* rhombohedral GaAlN2 (gallium aluminum nitride) [R-3m]: PET-OMAD-S (machine-learned potential) unit-cell volume (hexagonal axes, 12 atoms) 106.2 Å³
* rhombohedral TaS2 (tantalum disulfide) [R-3m]: DFT (LDA) volume of the unit cell (hexagonal axes) 166.6 Å³, number of formula units Z 3
* hexagonal Mg3InN3 (magnesium indium nitride) [P63/mmc]: DFT-r2SCAN volume of the conventional unit cell 203.4 Å³, number of formula units Z 2
* altaite (lead telluride): DFT-r2SCAN volume of the conventional unit cell 279.1 Å³, number of atoms in the cell 8, volume per atom 34.88 Å³
* triclinic Y16W7ReO48 (yttrium tungsten rhenium oxide) [P1]: DFT-r2SCAN cell volume (72 atoms) 936.0 Å³
* trigonal In-Sn compound In3Sn2 [P-3m1]: DFT-PBEsol unit cell volume (Z = 1) 140.9 Å³, volume per atom 28.18 Å³
* cubic Ba3PbF8 (barium lead fluoride) [Pm-3m]: PET-OMAD-S (machine-learned potential) conventional cell volume 226.7 Å³, number of formula units Z 1, volume per atom 18.89 Å³
* NaCl-type rubidium bromide: DFT-r2SCAN cell volume V 332.2 Å³, number of formula units Z 4
* MoNbCo6 [P4/mmm]: SevenNet-l3i5 (machine-learned potential) cell volume (Z = 1) 94.94 Å³, volume per atom 11.87 Å³
* hexagonal Ru7B3 (ruthenium boride) [P63mc]: DFT-r2SCAN unit cell volume 226.8 Å³, number of atoms in the cell 20, volume per atom 11.34 Å³
* monoclinic Au-Ag-Sn compound AuAgSn3 [C2]: DFT-r2SCAN unit-cell volume (Z = 4) 476.1 Å³
* orthorhombic La-Al-Pb compound La2AlPb [Amm2]: MS0 unit cell volume (8 atoms) 250.7 Å³, volume per atom 31.34 Å³
* rhombohedral Pd4Be3Si (palladium beryllium silicide) [R3]: DFT-r2SCAN cell volume (hexagonal axes) 290.2 Å³, number of formula units Z 3
* tetragonal K2NiCl5 (potassium nickel chloride) [I4mm]: DFT-r2SCAN cell volume V (Z = 2) 437.9 Å³
* orthorhombic SrNiRuSi2 (strontium nickel ruthenium silicide) [F222]: DFT-PBEsol conventional cell volume 336.8 Å³, number of formula units Z 4
* monoclinic SnPb4SSe4 [C2/m]: DFT-r2SCAN cell volume V (Z = 2) 569.1 Å³
* orthorhombic Cu2SiO3 [Cmc21]: DFT-PBE unit cell volume (Z = 4) 302.6 Å³
* monoclinic SrBiO5N [Cm]: DFT-r2SCAN conventional cell volume (32 atoms) 479.7 Å³
* RbPdAuCl4 [C2/c]: DFT-r2SCAN unit-cell volume (56 atoms) 1588 Å³
* tetragonal Al6Cu2NiCoIr2 [I4mm]: DFT-HSE06 unit cell volume (24 atoms) 303.6 Å³, volume per atom 12.65 Å³
* orthorhombic SmNiSi3 (samarium nickel silicide) [Cmmm]: DFT-r2SCAN cell volume V 334.8 Å³, number of formula units Z 4, volume per atom 16.74 Å³
* tetragonal Ni-Co-Ag compound NiCo6Ag [P4/mmm]: DFT-PBEsol unit cell volume (Z = 1) 89.64 Å³, volume per atom 11.20 Å³
* 1T-tantalum diselenide [P-3m1]: rVV10 unit cell volume (Z = 1) 68.26 Å³
* rhombohedral Mg2Pb5S5Se2 [R3m]: DFT-PBEsol cell volume (hexagonal axes, Z = 3) 1014 Å³, volume per atom 24.15 Å³